Formula  Space group  Case  Theory  Remark  Result
Ag₂Sc₂ZrS₆  P-31m, trigonal  -  r2SCAN + SOC  The undoped crystal's own electrons and holes change the coefficient by 10 μV/K or more up to 10¹⁸ per cm³ at 900 K, and the second set's often at heavier doping and lower temperature too. Those values hang on the gap, and on giving electrons and holes the same relaxation time. r2SCAN usually makes a gap too narrow. HSE06 gives these bands a gap of 1.69 eV  600 K intrinsic carrier concentration 3.8e+15 cm⁻³; 900 K intrinsic carrier concentration 2.8e+17 cm⁻³
Mg₆CdZnO₈  P4/mmm, tetragonal  O monovacancy (V_O), 2f site at (0, 0.5, 0)  hybrid DFT (HSE06)  further charges may be stable  ε(2+/1+) − Ev 0.62 eV; Ec − ε(2+/1+) 2.34 eV; ε(1+/0) − Ev 0.82 eV; Ec − ε(1+/0) 2.15 eV